Computed values

- Ni4CuZn3 intermetallic in R-3m: r2SCAN unit cell volume (hexagonal axes, 24 atoms) 272.9 Å³
- Pb2BiTaO6 in P4/mmm: PBE unit cell volume 156.7 Å³, number of formula units Z 1, volume per atom 15.67 Å³
- magnesium palladium tin antimonide Mg3Pd3SnSb2 in I-4m2: PBEsol unit cell volume 369.5 Å³, number of formula units Z 2, volume per atom 20.53 Å³
- IrN in F-43m: LDA unit cell volume (8 atoms) 93.40 Å³, volume per atom 11.67 Å³